Calculated properties

NaLaCu2O4 (space group I4/mmm) / r2SCAN+U / density ρ: 5.96 g/cm^3 / energy relative to competing phases: 31 meV/atom
CdNbAu2 (space group P4/mmm) / BEEF-vdW / ΔHf: -0.11 eV atom⁻¹